Simulation summary

K2RuZnC6N6 in Fm-3m
functional: HSE06+BSE
lowest direct exciton binding energy: 1.301 eV
E_X (lowest bright state): 4.419 eV
RI at 589 nm (incl. excitons): 1.815

KCN in R3m
functional: HSE06+BSE
lowest direct exciton binding energy: 2.693 eV
E_X (lowest bright state): 4.604 eV
RI at 589 nm (incl. excitons): 1.633
observed: KCN (cubic, Fm-3m): refractive index = 1.41 (at 589 nm)

AlB3N4 in Amm2
functional: HSE06+BSE
lowest direct exciton binding energy: 0.411 eV
RI at 589 nm (incl. excitons): 2.114

Na6Si2O7 in P2/c, on the lattice of Ag6Si2O7
functional: G0W0+BSE
lowest direct exciton binding energy: 1.144 eV
RI at 589 nm (incl. excitons): 1.583
observed: unstrained Na6Si2O7 (phase not stated): refractive index = 1.524 (at 589 nm, least principal value)

PbMoO4 in I4_1/a, at 16 GPa
functional: HSE06+BSE
lowest direct exciton binding energy: 0.385 eV
E_X (lowest bright state): 2.729 eV
RI at 589 nm (incl. excitons): 2.867
observed: PbMoO4 (I41/a) at ambient pressure: refractive index = 2.38 (at 633 nm, higher of two principal indices)

TiCl4 in I-42m
functional: HSE06+BSE
lowest direct exciton binding energy: 2.727 eV
E_X (lowest bright state): 2.453 eV

InGaTa2O8 in Cm
functional: HSE06+BSE
lowest direct exciton binding energy: 1.292 eV
E_X (lowest bright state): 5.104 eV
RI at 589 nm (incl. excitons): 2.027

Cu2Al2SeS3 in Pm
functional: HSE06+BSE
lowest direct exciton binding energy: 0.617 eV
E_X (lowest bright state): 3.659 eV
RI at 589 nm (incl. excitons): 2.318